DFT results

* BaMg2O3 [Immm], Co_i: r2SCAN, against HSE06's band edges defect donor level below the conduction band edge 1.34 eV, acceptor ionisation energy (EA − EV) 4.40 eV, deepest defect energy level (above the VBM or below the CBM, whichever is closer) 1.42 eV
* CoMnN2 [R3m]: r2SCAN + spin-orbit coupling MAE/V -0.23 MJ/m³, magneto-crystalline anisotropy energy E_MCA -0.029 meV per magnetic atom
* Pb(111) on ZrO2(001) (baddeleyite structure): r2SCAN+rVV10 with HSE06 band edges barrier height ΦBn 1.14 eV
* LaAg2BiO2S2 [P4mm]: hybrid DFT (HSE06) ion-clamped dielectric constant 7.24, index of refraction (n) 2.69, Δn 0.107, normal-incidence reflectance below the band gap 0.210, electronic polarizability 23.7 Å³ per formula unit
* Zr2Ti5Co2Zn [P4/mbm]: DFT (r2SCAN) DOS(EF) 1.06 per eV per atom
* Ni15Al4Si [P4/mmm]: DFT (r2SCAN) ρλ along the worst axis 19.5 ×10⁻¹⁶ Ω m², current spin polarisation P 12 %
* Ag2ZnIn2S5 [Cm], V_Ag, 2a site, fractional coordinates 0.21, 0, 0.21, growth limit where the defect forms most readily: r2SCAN with HSE06 band edges formation energy (charge +1, Fermi level at VBM) 1.34 eV, formation energy (charge 0, Fermi level at VBM) 0.77 eV, formation energy (charge -1, Fermi level at VBM) 0.88 eV
* stannite Cu2ZnSiTe4 [I-42m], (110)-plane biaxial strain: +1.5%: B3LYP (remark: doubtful: the k-points may have missed a band edge, or a crossing of bands) calculated bandgap energy 1.3 eV; vs measured: unstrained Cu2ZnSiTe4 (tetragonal, I-42m): band gap = 1.47 eV
* Nb2O3 [C2/c], at T = 300 K: DFT (r2SCAN) cutoff frequency for 50% of the phonon heat transport in 100 nm grains 124 cm-1, cutoff frequency for 90% of the phonon heat transport in 100 nm grains 244 cm-1
* Cu2ZnGeTe4 [I-42m], dilute solid solution of lanthanum: r2SCAN+rVV10 (remark: it replaces Ge; with a chemical potential of -0.14 eV for the replaced atom) E_sol relative to the pure solute element -2.64 eV
* K2SrNpCl8 [P2/m]: r2SCAN+rVV10 Np-site μ_spin magnitude (incl. SOC) 2.77 Bohr magnetons, net spin moment with SOC 2.87 μB per formula unit
* Hf3S4Te2 [C2/m], Bi substituting for Hf (5-fold site), 1 in 9: r2SCAN+rVV10 (remark: doubtful: the average over energy may be far from the value at the Fermi level itself, and can even change the other way) density of electronic states g(E) within roughly 0.4 eV on either side of the Fermi level 0.124 states/eV per atom